{"formula": "Cs4Se4U", "sg": "I-42m", "xc": "r2SCAN+rVV10", "energy above hull [meV/atom]": 72, "cohesive energy [eV/atom]": 3.62, "density [g/cm³]": 4.58, "formation energy with spin-orbit coupling [eV/atom]": -1.409}
{"formula": "C2MgO6Rb2", "sg": "R-3m", "xc": "r²SCAN", "energy above hull [meV/atom]": 11, "cohesive energy [eV/atom]": 5.25, "density [g/cm³]": 3.63}
{"formula": "EuHfS3", "sg": "Pnma", "xc": "r²SCAN", "energy above hull [meV/atom]": 0.0, "cohesive energy [eV/atom]": 5.57, "density [g/cm³]": 6.28, "formation energy with spin-orbit coupling [eV/atom]": -2.090}
{"formula": "kamchatkite ClCu3KO9S2", "sg": "Pnma", "observed": "ClCu3KO9S2 (kamchatkite, Pna21): density 3.58 g/cm³ (calculated from X-ray cell)", "xc": "r2SCAN+U", "energy above hull [meV/atom]": 0.0, "density [g/cm³]": 3.55}
{"formula": "ClCu3S3Te", "sg": "R3m", "xc": "r²SCAN", "energy above hull [meV/atom]": 27, "cohesive energy [eV/atom]": 3.32, "density [g/cm³]": 4.67, "formation energy with spin-orbit coupling [eV/atom]": -0.307}
{"formula": "Sr2Mg2Sb3", "sg": "C2/m", "xc": "r2SCAN+rVV10", "energy above hull [meV/atom]": 15, "cohesive energy [eV/atom]": 3.25, "density [g/cm³]": 4.49, "formation energy with spin-orbit coupling [eV/atom]": -0.982}
{"formula": "Ag2Br3ClHg", "sg": "Cm", "xc": "r2SCAN+rVV10", "energy above hull [meV/atom]": 25, "cohesive energy [eV/atom]": 2.36, "density [g/cm³]": 6.28, "formation energy with spin-orbit coupling [eV/atom]": -0.517}
{"formula": "C8H12FeK2N12", "sg": "R-3", "xc": "r2SCAN+rVV10", "energy above hull [meV/atom]": 56, "cohesive energy [eV/atom]": 4.63, "density [g/cm³]": 1.65}
{"formula": "CaLi2Se4U", "sg": "P2/m", "xc": "r²SCAN", "energy above hull [meV/atom]": 17, "cohesive energy [eV/atom]": 4.31, "density [g/cm³]": 5.29}
{"formula": "CrNa4Rh3S8", "sg": "R-3m", "xc": "r²SCAN", "energy above hull [meV/atom]": 15, "cohesive energy [eV/atom]": 3.99, "density [g/cm³]": 4.16}
{"formula": "Br6LaRbZn", "sg": "P-31c", "xc": "r2SCAN+rVV10", "energy above hull [meV/atom]": 104, "cohesive energy [eV/atom]": 3.46, "density [g/cm³]": 3.91}
{"formula": "Cl6KMgMo", "sg": "P-31c", "xc": "r2SCAN+U+rVV10", "energy above hull [meV/atom]": 3, "density [g/cm³]": 2.54}
{"formula": "Tl3Ca2US6", "sg": "C2/m", "xc": "r2SCAN+rVV10", "energy above hull [meV/atom]": 0.0, "cohesive energy [eV/atom]": 4.50, "density [g/cm³]": 5.98, "formation energy with spin-orbit coupling [eV/atom]": -1.470}
{"formula": "F6NO2Os", "sg": "Cmmm", "xc": "r2SCAN+rVV10", "energy above hull [meV/atom]": 0.0, "cohesive energy [eV/atom]": 3.93, "density [g/cm³]": 4.61, "formation energy with spin-orbit coupling [eV/atom]": -1.487}
{"formula": "TaOF3 (tantalum oxide trifluoride)", "sg": "Cmcm", "xc": "r2SCAN+rVV10", "energy above hull [meV/atom]": 0.0, "cohesive energy [eV/atom]": 6.21, "density [g/cm³]": 6.60, "formation energy with spin-orbit coupling [eV/atom]": -3.439}
{"formula": "LiSe8Y5", "sg": "F-43m", "xc": "r2SCAN+rVV10", "energy above hull [meV/atom]": 66, "cohesive energy [eV/atom]": 5.27, "density [g/cm³]": 4.46}